Computed values

| Compound | Symmetry | Functional | Isochoric heat capacity (50 K) [J/(mol K)] | Isochoric heat capacity (100 K) [J/(mol K)] | Isochoric heat capacity (200 K) [J/(mol K)] | Isochoric heat capacity (298 K) [J/(mol K)] | Isochoric heat capacity (600 K) [J/(mol K)] | Isochoric heat capacity (1000 K) [J/(mol K)] |
|---|---|---|---|---|---|---|---|---|
| ν-DyBO3 | P-1 | r2SCAN meta-GGA | 13.5 | 35.5 | 64.5 | 81.0 | 106.5 | 117.0 |
| strontium zinc oxide (SrZnO2) | R-3m, #166 | r2SCAN meta-GGA | 23.2 | 49.2 | 72.8 | 83.2 | 94.4 | 97.6 |
| Fe2Co3 intermetallic | I4/mmm, #139 | r2SCAN meta-GGA | 12.0 | 55.0 | 99.0 | 112.0 | 121.5 | 123.5 |
| BaMo2O12P2 | P2_1/c, #14 | r2SCAN meta-GGA | 53 | 126 | 224 | 286 | 371 | 403 |
| Na2S2O7 | P-1, #2 | r2SCAN meta-GGA | 44 | 95 | 150 | 184 | 235 | 257 |
| MgTiRh4Zn2 | P4/mmm | r2SCAN meta-GGA | 43.2 | 116.0 | 170.4 | 185.6 | 196.0 | 198.4 |
| zinc iridium fluoride (ZnIrF6) | R-3, #148 | r2SCAN meta-GGA | 34.4 | 84.8 | 142.4 | 167.2 | 190.4 | 196.0 |
| calcium silver fluoride (CaAg2F6) | P-1, #2 | r2SCAN+rVV10 | 42.3 | 104.4 | 173.7 | 198.9 | 217.8 | 222.3 |
| InPSe3S | P1 | r2SCAN+rVV10 | 53.4 | 90.6 | 123.0 | 135.6 | 145.8 | 148.2 |
| NaGeSbO5 | C2/c, #15 | r2SCAN meta-GGA | 21.6 | 62.4 | 116.8 | 147.2 | 181.6 | 192.8 |
| strontium calcium magnesium arsenide (SrCaMgAs2) | Cmc2_1, #36 | r2SCAN+rVV10 | 38.0 | 81.0 | 110.0 | 117.5 | 123.0 | 124.0 |
| bismuth magnesium oxide (Bi4MgO9) | P2/c, #13 | r2SCAN meta-GGA | 69 | 141 | 237 | 284 | 330 | 342 |
| bismuth indium telluride (Bi3InTe6) | R3m, #160 | r2SCAN+rVV10 | 155 | 217 | 241 | 245 | 248 | 249 |
| MnFeP2O8 | Pmn2_1, #31 | r2SCAN+U | 22 | 72 | 148 | 194 | 259 | 283 |
| HfGeS3 | Pnma, #62 | r2SCAN+rVV10 | 32.5 | 66.5 | 102.0 | 113.5 | 122.0 | 123.5 |
| KVO2(SeO4)·3H2O | P2_1, #4 | r2SCAN meta-GGA | 58 | 126 | 214 | 266 | 344 | 383 |
| cadmium zinc sulfide (CdZnS2) | P-4m2, #115 | r2SCAN meta-GGA | 29.6 | 56.0 | 82.8 | 91.6 | 97.6 | 98.8 |
| CaMn2Bi2 intermetallic | P2_1/m, #11 | r2SCAN meta-GGA | 60.5 | 98.5 | 117.0 | 121.0 | 124.0 | 124.5 |
| PtBe5 intermetallic | F-43m, #216 | r2SCAN meta-GGA | 9.6 | 28.2 | 71.4 | 100.2 | 133.8 | 143.4 |
| elpasolite Cs2NaBiF6 | Fm-3m | r2SCAN meta-GGA | 103 | 169 | 218 | 233 | 245 | 248 |
| Ca3MoN4 | Pmn21 | r2SCAN meta-GGA | 20.0 | 62.4 | 121.6 | 152.0 | 184.0 | 193.6 |
| K3AsS3 | P2_13, #198 | r2SCAN+rVV10 | 65.1 | 116.9 | 153.3 | 164.5 | 172.2 | 173.6 |
| cobalt vanadium oxide (CoVO3) | P-1, #2 | r2SCAN+U | 8.5 | 33.0 | 73.0 | 94.5 | 115.5 | 121.0 |
| Hf3Al2 intermetallic | P4_2/mnm, #136 | r2SCAN meta-GGA | 42.5 | 76.5 | 105.5 | 115.0 | 122.0 | 124.0 |
| PdAs2O6 | P-31m, #162 | r2SCAN meta-GGA | 16.2 | 51.3 | 114.3 | 154.8 | 202.5 | 216.0 |
| bismuth indium telluride (BiInTe) | Pnma, #62 | r2SCAN+rVV10 | 42.9 | 62.7 | 71.4 | 73.2 | 74.4 | 74.7 |
| barium zinc chloride (BaZnCl4) | Pbcn, #60 | r2SCAN+rVV10 | 61.8 | 104.4 | 133.8 | 142.2 | 147.6 | 148.8 |
| calcium indium arsenide (Ca3In2As4) | Pnnm, #58 | r2SCAN+rVV10 | 76.5 | 154.8 | 202.5 | 214.2 | 222.3 | 223.2 |
| strontium tin telluride (Sr4SnTe5) | I4, #79 | r2SCAN+rVV10 | 143 | 212 | 239 | 245 | 248 | 249 |
| Na3YC3O9 | Ama2, #40 | r2SCAN meta-GGA | 48 | 134 | 219 | 262 | 334 | 370 |
| GeAsSe | Pnna | r2SCAN+rVV10 | 24.9 | 46.8 | 64.8 | 69.9 | 73.5 | 74.4 |
| indium tungsten oxide (In6WO12) | R-3, #148 | r2SCAN meta-GGA | 68 | 167 | 300 | 372 | 443 | 462 |